First-principles data

| compound | space group | theory | result |
|---|---|---|---|
| Ge3C | R3m | PET-OMAD-S (machine-learned potential) | conventional cell volume (hexagonal axes, 12 atoms) 202.8 Å³; volume per atom 16.90 Å³ |
| Co4AgIr | P4/mmm | r2SCAN | conventional cell volume 76.27 Å³; number of atoms in the cell 6 |
| ZrSc2Ti3Sn3 | Amm2 | HSE06 | conventional cell volume (18 atoms) 381.0 Å³ |
| Hf2ZrC3 | I4/mmm | SevenNet-l3i5 (machine-learned potential) | conventional cell volume 153.3 Å³; number of formula units Z 2 |
| YMgSi | Pnma, orthorhombic | r2SCAN | conventional cell volume 258.8 Å³; number of atoms in the cell 12 |
| Ce2B7C | Pmc21 | PBE | conventional cell volume 202.6 Å³; number of atoms in the cell 20 |
| LiGaV4O8 | I-4, tetragonal | r2SCAN+U | conventional cell volume 289.5 Å³; number of formula units Z 2 |
| Ti3Rh6SnGe2 | Immm, orthorhombic | HSE06 | conventional cell volume 345.3 Å³; number of formula units Z 2 |
| Rb2AuBr7 | I4/mmm, tetragonal | PET-MAD-S 1.6 (machine-learned potential) | conventional cell volume (20 atoms) 732.4 Å³ |
| hcp Cu | P63/mmc, hexagonal | PET-MAD-S 1.6 (machine-learned potential) | conventional cell volume 22.90 Å³; number of atoms in the cell 2 |
| CdAl4SbAs3Se | Pm | PBEsol | conventional cell volume (20 atoms) 500.6 Å³; volume per atom 25.03 Å³ |
| PdCu | R-3m | PBEsol | conventional cell volume (hexagonal axes) 78.64 Å³; number of formula units Z 3; volume per atom 13.11 Å³ |
| Nb2Rh4ZnGa | P4/mmm, tetragonal | r2SCAN | conventional cell volume 118.2 Å³; number of atoms in the cell 8 |
| La2NiCu | Fm-3m | SevenNet-0 (machine-learned potential) | conventional cell volume 367.1 Å³; number of atoms in the cell 16; volume per atom 22.94 Å³ |
| NiPt2AgAu | Cmmm, orthorhombic | r2SCAN+rVV10 | conventional cell volume (20 atoms) 299.4 Å³ |
| Si2As2H7 | P-1 | r2SCAN | conventional cell volume 361.5 Å³; number of formula units Z 2; volume per atom 16.43 Å³ |
| TaVO5 | Pmn21 | r2SCAN+D3(BJ) | conventional cell volume 180.1 Å³; number of atoms in the cell 14 |
| CoNiC2 | Pm | PBEsol | conventional cell volume (Z = 1) 30.97 Å³ |
| BP | Fmm2, orthorhombic | LDA | conventional cell volume 127.3 Å³; number of atoms in the cell 8 |
| VSnO4 | Cmmm | r2SCAN+rVV10 | conventional cell volume 130.2 Å³; number of formula units Z 2 |
| Ho5O7Cl | R-3m | r2SCAN+D4 | conventional cell volume (hexagonal axes, Z = 6) 1122 Å³ |
| cubic Li3Bi | Fm-3m, cubic | r2SCAN | conventional cell volume (16 atoms) 301.4 Å³ |
| Ni6InSb | P-6m2, hexagonal | HSE06 | conventional cell volume 99.77 Å³; number of formula units Z 1 |
| Sr2NbSnO6 | P4/mmm, tetragonal | PBEsol | conventional cell volume 132.5 Å³; number of formula units Z 1 |